First-principles data

According to r2SCAN+rVV10, zirconium titanium niobium tellurium oxide glass (Te/(Zr+Ti+Nb+Te) = 0.22, Ti/(Zr+Ti+Nb+Te) = 0.08, Nb/(Zr+Ti+Nb+Te) = 0.06) (remark: a learned potential made the glass) has an electronic dielectric constant of 4.73 and a static dielectric constant of 21.8.
According to HSEsol, chalcopyrite BCuSe$_2$ has a theoretical band gap of 2.26 eV.
At the DFT-PBEsol level, digallium pentatelluride [#87] (-1.2% (001) biaxial strain) shows a lowest optical phonon at the zone centre (negative if imaginary) of 59.17 cm⁻¹, a mean lattice thermal conductivity at 300 K of 2.704 W/(m K), a lattice thermal conductivity across the c axis at 300 K of 2.503 W/(m K), a lattice thermal conductivity along the c axis at 300 K of 3.105 W/(m K) and a mean lattice thermal conductivity at 300 K with a single isotope of each element of 2.752 W/(m K).
According to DFT (LDA), Ta$_5$W$_3$ [#123] has a volume of 16.5 Å³/atom.